Calculated properties

the barium magnesium molybdenum nitride Ba₂MgMoN₄ in P3₁21 (gap: HSE06) was studied in the Bethe-Salpeter equation (on r2SCAN's bands), where its Bethe-Salpeter binding energy Eb of the first singlet exciton equals 0.485 eV, its E(first bright exciton) − E(S1) equals 0.000 meV, its splitting between the lowest singlet and the first non-dark singlet equals 0.000 meV, its total oscillator strength f_tot of the first bright exciton equals 0.12 per nm³, its lowest bright exciton oscillator strength for optimally polarised light equals 0.4 per nm³ and its exciton singlet–triplet splitting equals 202.5 meV.
mercuric fluoride in P-42₁m was studied in the Bethe-Salpeter equation (on r2SCAN's bands), where its Bethe-Salpeter binding energy Eb of the first singlet exciton equals 0.396 eV.